First-principles data

Co2Ni7 (P-31m) was studied in r²SCAN, where its E_f equals 0.00 eV/atom. Within r²SCAN+U, Cu2FeCrO4 (P-3m1) is found to have an E_f of -1.50 eV/atom. Within r²SCAN+rVV10, C2H3KN4O4 (P21/c) is found to have an E_f of -0.40 eV/atom. Within r²SCAN+rVV10, NiCuAuSe (I4/mmm) is found to have an E_f of -0.05 eV/atom. Within r²SCAN, WRe4C3 (P6_3/mmc) is found to have an E_f of -0.04 eV/atom. Ca2Ni3Zn (P6_3/mmc) was studied in r²SCAN, where its E_f equals -0.16 eV/atom. Within r²SCAN+U, Li6CoBr8 (Fm-3m) is found to have an E_f of -1.53 eV/atom. Rb5HBr3F (Cm) was studied in r²SCAN, where its E_f equals -1.83 eV/atom. Within r²SCAN+rVV10, a substitutionally disordered alloy of Pb0.756Mg0.244Se (Fm-3m) is found to have an E_f of -0.83 eV/atom. Within r²SCAN+U, a random alloy of Sr2V0.625Ti0.375O4 (I4/mmm) is found to have an E_f of -3.15 eV/atom. Within r²SCAN, Zn13Al2 (R-3m) is found to have an E_f of 0.09 eV/atom. Within r²SCAN+rVV10, La4CSeS2 (P2/m) is found to have an E_f of -1.85 eV/atom. Cu13Si2 (P-1) was studied in r²SCAN, where its E_f equals -0.03 eV/atom. Within r²SCAN+rVV10, α-BaZn2As2 (Pnma) is found to have an E_f of -0.85 eV/atom. Ca3SiO5 (tricalcium silicate) (P6_3mc) was studied in r²SCAN, where its E_f equals -3.27 eV/atom. Measurements on Ca3SiO5 (phase not stated) find a formation enthalpy of -3.375 eV/atom (298 K). Within r²SCAN+rVV10, La4BiNTe (Cmcm) is found to have an E_f of -1.32 eV/atom. CeAgGe (P63mc) was studied in GGA-PBEsol, where its E_f equals -0.49 eV/atom. Within r²SCAN+rVV10, VSb3Se8 (R-3m) is found to have an E_f of -0.39 eV/atom. Rb4VS4 (P4_2/nmc) was studied in r²SCAN+rVV10, where its E_f equals -1.35 eV/atom. Within r²SCAN, Li5Zn2Al2 (P-3m1) is found to have an E_f of -0.21 eV/atom. Within DFT-LDA, Hf4GaS8 (F-43m) (remark: doubtful: it includes the strain energy of another functional's geometry) is found to have an E_f of -1.59 eV/atom. La5RuSn2 (Pbam) was studied in r²SCAN, where its E_f equals -0.71 eV/atom. Ba2PbHgO6 (C2/m) was studied in r²SCAN, where its E_f equals -1.53 eV/atom. Within r²SCAN+rVV10, SnTcBr6 (C2/m) is found to have an E_f of -0.63 eV/atom.